Computed values

Calculations on CdTh(AsO$_{4}$)$_{2}$ (I$\bar{4}$m2) with r2SCAN yield a hole mass (in the ab plane) of 3.2 m_e and a hole mass (along c) of 4.4 m_e.